First-principles data

| crystal | symmetry | functional | result |
|---|---|---|---|
| monoclinic LiCrP$_2$Se$_6$ | C2, #5 | HSE | calculated direct gap E$_g$^dir 2.26 eV |
| K3Sc3USe8 | R-3m | HSE | calculated direct gap E$_g$^dir 2.08 eV |
| orthorhombic YO(NO$_3$) | Aem2, #39 | HSE | calculated direct gap E$_g$^dir 4.86 eV; calculated electronic band gap E$_g$ with SOC included 4.65 eV |